First-principles data

- tetragonal Y₂Pt₄AuGa₃ (space group P4̄m2, tetragonal): r2SCAN meta-GGA reflectance (450 nm) 40 %, reflectance (550 nm) 50 %, reflectance (633 nm) 59 %, reflectance (650 nm) 61 %
- hexagonal YMgGa (space group P6̄2m, hexagonal), (101̄0) facet, Y termination above Ga: r2SCAN meta-GGA work function 3.21 eV